DFT results

* Co2 Mg3 Mn1 in P4/mmm, No. 123: GGA-PBEsol (remark: another spin order may be lower) total spin moment per formula unit 4.13 μB